Computed values

Task: estimate the rev-vdW-DF2 result for a two-dimensional crystal of Nb2CSe2 (R-3m) (thickness of 3 layers) (remark: doubtful).
Answer: cleavage energy 0.46 J/m2

Task: estimate the HSE06+D3 result for a sheet of Ca2CdI6 (C2/m) (1 layer).
Answer: cleavage energy 0.11 J/m2

Task: estimate the MACE-MPA-0+D3(BJ) (machine-learned potential) result for a sheet of AlOCl (Pca21) (1 layer).
Answer: cleavage energy 0.03 J/m2

Q: What does rVV10 give for a sheet of NiSe (R-3m) (2 layers)?
A: The cleavage energy is 0.58 J/m2.

Task: estimate the HSE06+D3 result for a two-dimensional crystal of Sn5S2Se8 (C2/m) (thickness of 2 layers).
Answer: cleavage energy 0.22 J/m2

Q: What does rVV10 give for a two-dimensional crystal of InGaSTe (P-3m1) (thickness of 2 layers)?
A: The cleavage energy is 0.38 J/m2.

Task: estimate the DFT-LDA result for a two-dimensional crystal of MnNiS4 (C2/m) (1 layer thick).
Answer: cleavage energy 0.48 J/m2

Task: estimate the HSE06+D3 result for a two-dimensional crystal of NbSe2Br2 (C2/m) (1 layer thick).
Answer: cleavage energy 0.19 J/m2

Q: What does rev-vdW-DF2 give for a two-dimensional crystal of Hf2ZrTi2S10 (C2/m) (thickness of 2 layers)?
A: The cleavage energy is 0.36 J/m2.

Task: estimate the r²SCAN+rVV10 result for a sheet of CdGeBr4 (C2/m) (1 layer).
Answer: cleavage energy 0.19 J/m2

Task: estimate the rev-vdW-DF2 result for a two-dimensional crystal of Sn3PtS8 (R-3m) (1 layer thick).
Answer: cleavage energy 0.27 J/m2

Task: estimate the DFT-LDA result for a two-dimensional crystal of BiSbSe3 (Pmn21) (thickness of 3 layers).
Answer: cleavage energy 0.38 J/m2

Task: estimate the r²SCAN+D3(BJ) result for a two-dimensional crystal of WMo2Se4Te2 (Cm) (1 layer thick).
Answer: cleavage energy 0.44 J/m2

Q: What does r²SCAN+D3(BJ) give for a two-dimensional crystal of Sb2SeTe2 (P-1) (1 layer thick)?
A: The cleavage energy is 0.32 J/m2.

Task: estimate the SevenNet-l3i5+D3(BJ) (machine-learned potential) result for a two-dimensional crystal of InSbS3 (C2/m) (1 layer thick).
Answer: cleavage energy 0.34 J/m2

Task: estimate the r²SCAN+rVV10 result for a two-dimensional crystal of HfZrSnSe6 (R3) (1 layer thick).
Answer: cleavage energy 0.28 J/m2

Task: estimate the r²SCAN+D3(BJ) result for a two-dimensional crystal of InSbSe (Pm) (thickness of 4 layers).
Answer: cleavage energy 0.31 J/m2

Task: estimate the rVV10 result for a sheet of UO2F2 (R-3m) (1 layer).
Answer: cleavage energy 0.24 J/m2

Task: estimate the r²SCAN+rVV10 result for a two-dimensional crystal of Hf2TaSe6 (R-3) (thickness of 3 layers).
Answer: cleavage energy 0.36 J/m2

Q: What does rVV10 give for a two-dimensional crystal of Hf2ZrS3Se3 (P31m) (1 layer thick)?
A: The cleavage energy is 0.37 J/m2.

Q: What does rVV10 give for a two-dimensional crystal of orthorhombic CuGeO3 (thickness of 2 layers) (remark: not the ground state)?
A: The cleavage energy is 0.74 J/m2.

Task: estimate the HSE06+D3 result for a two-dimensional crystal of ZrS2 (R-3m) (thickness of 3 layers).
Answer: cleavage energy 0.24 J/m2

Q: What does rVV10 give for a two-dimensional crystal of CrMn3Te8 (R-3m) (1 layer thick)?
A: The cleavage energy is 0.45 J/m2.

Q: What does HSE06+D3 give for a sheet of YZnPS (R-3m) (2 layers)?
A: The cleavage energy is 0.22 J/m2.